First-principles data

## K2Na2O3 in P-6m2
DFT-r2SCAN results
unit cell volume: 112.4 Å³
number of atoms in the cell: 7

## S3TeZn4 in P-43m
DFT-PBEsol results
unit cell volume: 168.9 Å³
number of formula units Z: 1

## zirconium molybdenum silicide (Zr2MoSi2) in P4/mbm
r2SCAN+SOC results
unit cell volume (10 atoms): 171.2 Å³

## Ir2InGa in P4/mmm
DFT-r2SCAN results
unit cell volume (4 atoms): 61.22 Å³

## barium gold copper germanide (Ba2Au4CuGe3) in P-4m2
DFT-PBEsol results
unit cell volume (10 atoms): 215.6 Å³

## barium strontium zinc oxide (BaSr2Zn3O6) in C2
DFT-r2SCAN results
unit cell volume (Z = 2): 376.7 Å³

## thallium chromium selenide (TlCr5Se8) in C2/m
vdW-DF3-opt2 results
unit cell volume (Z = 2): 567.6 Å³

## titanium vanadium chromium carbide (Ti4VCrC4) in C2/m
GFN1-xTB (tight binding) results
unit cell volume: 209.1 Å³
number of atoms in the cell: 20
volume per atom: 10.45 Å³

## Fe-Ga compound FeGa4 in Im-3m
DFT-r2SCAN results
remark: doubtful
unit cell volume: 166.8 Å³
number of atoms in the cell: 10

## Ru-Co-Al compound Ru2CoAl3 in P4/mmm
PET-OMat-S (machine-learned potential) results
unit cell volume: 77.86 Å³
number of formula units Z: 1

## ZnTiO3 in P-1
rigid-ion Morse (force field) results
unit cell volume (10 atoms): 140.8 Å³

## Ge5SiW4 in Imm2
DFT-r2SCAN results
unit cell volume: 408.5 Å³
number of formula units Z: 2
volume per atom: 20.43 Å³

## HgSeTeZn in P3m1
DFT-PBEsol results
unit cell volume: 226.8 Å³
number of formula units Z: 2
volume per atom: 28.35 Å³

## InAl3PSb3 in R3m
PET-OMat-S (machine-learned potential) results
unit cell volume (hexagonal axes): 696.1 Å³
number of formula units Z: 3

## manganese silver tin telluride (MnAg2SnTe4) in I-42m
DFT-r2SCAN results
unit cell volume (16 atoms): 528.0 Å³

## S2Te2TiW in P3m1
HSE06+D3(BJ) results
unit cell volume: 123.2 Å³
number of formula units Z: 1